First-principles data

Formula & Symmetry & Functional & Result \\
\hline
CrTaC2 & P4/mmm & PET-OMat-S (machine-learned potential) & unit cell volume (4 atoms) 41.10 Å³ \\
Cs2LuF5 & I-4m2 & r²SCAN & unit cell volume (16 atoms) 369.0 Å³; volume per atom 23.06 Å³ \\
SrPtZnAl2 & I4mm & HSEsol & unit cell volume (10 atoms) 200.7 Å³ \\
BaAgGa3 & I-4m2 & r2SCAN+rVV10 & unit cell volume 224.1 Å³; number of formula units Z 2; volume per atom 22.41 Å³ \\